DFT results

Task: estimate the PBEsol+DMFT result for AuNiPd4 (P4/mmm).
Answer: γel 39.858 mJ/(mol K²)